Crystal, Symmetry, System, Functional, Remark, E_form at the VBM (q = +1) [eV], E_form at the VBM (q = -1) [eV]
TlBiS2, R-3m, "interstitial H, in the growth that favours it most", r2SCAN+rVV10 with HSE06 band edges, further charges may be stable, 0.91, 2.47